Crystal, Symmetry, Method, Result, experimental value
Gd₃CCl₄, P3m1, r2SCAN+rVV10, ρ 5.48 g/cc; energy relative to competing phases 21 meV atom⁻¹; E_coh per atom 5.24 eV atom⁻¹; total DOS at the Fermi energy 0.08 per eV per atom, -
K₂PdSb₂, Cmcm, r2SCAN+rVV10, ρ 4.44 g/cc; E_coh per atom 2.95 eV atom⁻¹, -
Li₂Tl, Cmcm, GGA-PBE, ρ 6.21 g/cc; energy relative to competing phases -5 meV atom⁻¹; E_coh per atom 1.98 eV atom⁻¹; total DOS at the Fermi energy 0.295 per eV per atom, -
HgPd(CN)₂, Imm2, LDA, ρ 6.10 g/cc; total DOS at the Fermi energy 0.05 per eV per atom, -
CaUIr₂Ge₆, P4mm, GGA-PBE, ρ 9.30 g/cc; energy relative to competing phases 64 meV atom⁻¹; E_coh per atom 4.92 eV atom⁻¹; total DOS at the Fermi energy 0.92 per eV per atom, -
Lu₂IrAl₃, P6₃/mmc, r²SCAN, ρ 9.53 g/cc; E_coh per atom 5.28 eV atom⁻¹; total DOS at the Fermi energy 0.36 per eV per atom, -
Cs₂CuFeCl₆, I4/mmm, r2SCAN+rVV10, ρ 4.03 g/cc; E_coh per atom 3.45 eV atom⁻¹, -
hexagonal sodium antimonide, P6₃/mmc, r²SCAN, ρ 2.72 g/cc; energy relative to competing phases -88 meV atom⁻¹; E_coh per atom 2.02 eV atom⁻¹, density 2.67 g/cm³ (Na3As type)
YTaO₄ (yttrium tantalate), I4₁/amd, r²SCAN, ρ 6.32 g/cc; energy relative to competing phases 143 meV atom⁻¹; E_coh per atom 7.33 eV atom⁻¹, YTaO4 (phase not stated): density 7.5 g/cm³ (Nb-activated phosphor)
LiCaSb, P6₃mc, GGA-PBEsol, ρ 3.94 g/cc, -
ZnSi(OH)₆, P1, r2SCAN+rVV10, ρ 3.44 g/cc; E_coh per atom 4.24 eV atom⁻¹, -
Nb₂Se₃S, P3m1, optB86b-vdW, ρ 6.03 g/cc; total DOS at the Fermi energy 0.96 per eV per atom, -